DFT results

[PET-OMat-S (machine-learned potential)] Cu2FeAlO4 (space group P-3m1): unit cell volume (Z = 1) = 83.58 Å³
[LDA] Li3Au3H4F2 (space group Cm): unit cell volume = 254.4 Å³, number of atoms in the cell = 24, volume per atom = 10.60 Å³
[r²SCAN] Al4As3Sb (space group I212121): unit cell volume = 780.9 Å³, number of formula units Z = 4
[PET-OMAD-S (machine-learned potential)] Hf2Mo (space group I4/mmm): unit cell volume = 115.6 Å³, number of formula units Z = 2
[r2SCAN+rVV10] BiSb2O4Cl (space group P4/mmm): unit cell volume = 129.0 Å³, number of formula units Z = 1
[GGA-PBE] Nb7Ir6B7 (space group P-6): unit cell volume = 250.4 Å³, number of formula units Z = 1
[GGA-PBEsol] TiCoNi2Al2 (space group Amm2): unit cell volume = 146.7 Å³, number of atoms in the cell = 12
[rVV10] cubic perovskite CsCaCl3 (space group Pm-3m): unit cell volume = 155.8 Å³, number of formula units Z = 1
[r2SCAN+rVV10] Cd4ZnTe5 (space group R3m): unit cell volume (hexagonal axes, 30 atoms) = 999.6 Å³
[r²SCAN] Sr3Mg2Sb4 (space group C2/m): unit cell volume = 580.2 Å³, number of atoms in the cell = 18
[MACE-MPA-0 (machine-learned potential)] Ba2CdHgO4 (space group Pmn21): unit cell volume = 293.1 Å³, number of formula units Z = 2, volume per atom = 18.32 Å³
[HISS] Sc3Pb (space group P63/mmc): unit cell volume = 189.1 Å³, number of atoms in the cell = 8
[r2SCAN+U] MnCrTiO4 (space group P41): unit cell volume = 312.8 Å³, number of atoms in the cell = 28
[GGA-PBEsol] MgCdHg2Se4 (space group P-1): unit cell volume = 404.0 Å³, number of formula units Z = 2, volume per atom = 25.25 Å³
[SG4] stannite Cu2HgSnSe4: unit cell volume (Z = 2) = 386.1 Å³
[r2SCAN+D4] SiHClF6 (space group P1): unit cell volume (Z = 1) = 148.2 Å³
[GGA-PBEsol] Fe4Co3Ni (space group Pmmm): unit cell volume = 87.79 Å³, number of atoms in the cell = 8
[SevenNet-0 (machine-learned potential)] TaSb2 (space group C2/m): unit cell volume (12 atoms) = 277.3 Å³, volume per atom = 23.11 Å³
[r²SCAN] Ni7ZnAs2 (space group I4/mmm): unit cell volume = 245.8 Å³, number of formula units Z = 2
[PET-OMAD-S (machine-learned potential)] HfZrSiGe (space group Pm): unit cell volume (8 atoms) = 140.4 Å³, volume per atom = 17.55 Å³
[GGA-PBEsol] Cs2RbAg3As2 (space group R-3m): unit cell volume (hexagonal axes, Z = 3) = 751.6 Å³
[r²SCAN] ScMgPt2 (space group Fm-3m): unit cell volume = 266.4 Å³, number of formula units Z = 4
[r2SCAN+D3(BJ)] Pd7Cd (space group Fm-3m): unit cell volume = 482.1 Å³, number of formula units Z = 4
[r2SCAN+rVV10] PbSc2S4 (space group Pnma): unit cell volume = 599.8 Å³, number of formula units Z = 4, volume per atom = 21.42 Å³
[GGA-PBEsol] CaYIr3Rh (space group R3m): unit cell volume (hexagonal axes) = 313.4 Å³, number of atoms in the cell = 18
[HSEsol] BeB2C2 (space group Pmmn): unit cell volume = 152.8 Å³, number of atoms in the cell = 20
[r2SCAN-L] KAlO3 (space group P4mm): unit cell volume (Z = 1) = 69.11 Å³
[MS1] Hf2Ru (space group P-3m1): unit cell volume (Z = 2) = 107.4 Å³
[GGA-PBE] Ta3MnAl2B (space group Fd-3m): unit cell volume (Z = 16) = 1625 Å³, volume per atom = 14.51 Å³
[r2SCAN+rVV10] LaBi3Te6 (space group P21/m): unit cell volume (20 atoms) = 712.4 Å³, volume per atom = 35.62 Å³
[PBE+D3] barium magnesium fluoride (space group Cmc21): unit cell volume (24 atoms) = 355.9 Å³
[r²SCAN] ZnGa2Al9 (space group P4/mmm): unit cell volume = 191.4 Å³, number of atoms in the cell = 12, volume per atom = 15.95 Å³